Simulation summary

With MACE-MPA-0 (machine-learned potential), we obtain for Cs4PtO4 in C2/m an isotropic shear modulus μ (Hill approximation) of 8.85 GPa, an E$_{VRH}$ of 23.01 GPa, a Hill-averaged Poisson ratio of 0.300, a longitudinal wave velocity of the polycrystalline aggregate of 2.354 km s⁻¹, a polycrystalline shear wave velocity of 1.259 km s⁻¹ and a Θ$_D$ (elastic) of 141.1 K.

With PET-OMat-S (machine-learned potential), we obtain for V$_{12}$Ga$_2$SiGe in Fm$\bar{3}$ an isotropic shear modulus μ (Hill approximation) of 27.52 GPa, an E$_{VRH}$ of 77.94 GPa, an elastic stiffness coefficient c$_{11}$ of 177.7 GPa, an elastic stiffness coefficient c$_{12}$ of 143.1 GPa, an elastic stiffness coefficient c$_{44}$ of 37.53 GPa and a Hill-averaged Poisson ratio of 0.416.

With MACE-MPA-0 (machine-learned potential), we obtain for TiVAs in P-62m an isotropic shear modulus μ (Hill approximation) of 79.93 GPa, an E$_{VRH}$ of 206.0 GPa, an elastic stiffness coefficient c$_{11}$ of 252.6 GPa, an elastic stiffness coefficient c$_{12}$ of 115.5 GPa, an elastic stiffness coefficient c$_{13}$ of 116.8 GPa and an elastic stiffness coefficient c$_{33}$ of 257.5 GPa.

Calculations on Zr$_4$Cu$_3$PdAl$_4$ in P2/m with SevenNet-l3i5 (machine-learned potential) yield an isotropic shear modulus μ (Hill approximation) of 55.46 GPa, an E$_{VRH}$ of 144.5 GPa, a maximum zone-centre phonon frequency ω$_{max}$ of the modelled cell of 418.5 1/cm, an enthalpy of mixing ΔH$_{mix}$ from the Imma end members ZrCuAl and ZrPdAl of -8.568 meV atom⁻¹, a Hill-averaged Poisson ratio of 0.302 and a longitudinal wave velocity of the polycrystalline aggregate of 5.541 km s⁻¹.

Calculations on W2Ru5 in R-3m with PET-OMAD-S (machine-learned potential) yield an isotropic shear modulus μ (Hill approximation) of 137.6 GPa, an E$_{VRH}$ of 359.8 GPa, an elastic stiffness coefficient c$_{11}$ of 519.0 GPa, an elastic stiffness coefficient c$_{12}$ of 230.5 GPa, an elastic stiffness coefficient c$_{13}$ of 178.7 GPa and an elastic stiffness coefficient c$_{33}$ of 594.4 GPa.

With MACE-MPA-0 (machine-learned potential), we obtain for FeRhSi$_2$ in P4/mmm an isotropic shear modulus μ (Hill approximation) of 71.12 GPa, an E$_{VRH}$ of 196.6 GPa, an elastic stiffness coefficient c$_{11}$ of 396.9 GPa, an elastic stiffness coefficient c$_{12}$ of 227.9 GPa, an elastic stiffness coefficient c$_{13}$ of 226.5 GPa and an elastic stiffness coefficient c$_{33}$ of 353.9 GPa.

Calculations on Ta6WMo in I4/mmm with PET-OMAD-S (machine-learned potential) yield an isotropic shear modulus μ (Hill approximation) of 45.91 GPa, an E$_{VRH}$ of 127.7 GPa, an elastic stiffness coefficient c$_{11}$ of 256.0 GPa, an elastic stiffness coefficient c$_{12}$ of 178.3 GPa, an elastic stiffness coefficient c$_{13}$ of 158.2 GPa and an elastic stiffness coefficient c$_{33}$ of 257.7 GPa.

Calculations on Ga4As3P in P-43m with PET-OMAD-S (machine-learned potential) yield an isotropic shear modulus μ (Hill approximation) of 38.66 GPa, an E$_{VRH}$ of 97.26 GPa, an elastic stiffness coefficient c$_{11}$ of 101.2 GPa, an elastic stiffness coefficient c$_{12}$ of 49.79 GPa, an elastic stiffness coefficient c$_{44}$ of 50.83 GPa and a Hill-averaged Poisson ratio of 0.258.